DFT results

At the r2SCAN with HSE06 band edges level, a C-for-N substitution in Sr₂CrN₃ (space group P1̄, no. 2) (2i site at (0.31, 0.92, 0.49), under the growth conditions most favorable for the defect) shows an E_f(q = +1, EF = E_VBM) of 0.07 eV, an E_f(q = 0, EF = E_VBM) of 0.54 eV and an E_f(q = -1, EF = E_VBM) of 1.88 eV.
According to r2SCAN with HSE06 band edges, a vacant Rb site in lithium rubidium molybdate (space group Cc, no. 9) (Δμ at the growth limit of lowest defect ΔHf) (remark: further charges may be stable) has an E_f(q = 0, EF = E_VBM) of 2.31 eV and an E_f(q = -1, EF = E_VBM) of 3.81 eV.